DFT results

Compound; Method; Remark; VBO (first layer relative to the second layer) [eV]
interface of β-Al₀.₇₅In₀.₂₅GaO₃ with β-(Al₀.₂₅Ga₀.₇₅)₂O₃, (001) orientation, at the in-plane lattice constant of β-Ga₂O₃; a dielectric-dependent hybrid + SOC; this method failed a lab check: barrier for holes; -0.0538